First-principles data

rMS-RPBEl predicts that K2NiF4-type Ca2SiO4 in I4/mmm, #139 (at 4 GPa) has a theoretical bandgap energy of 4.8 eV.

hybrid DFT (HSE06) gives Ca2Cu2ZrS5 in C2/m a theoretical bandgap energy of 0.8 eV.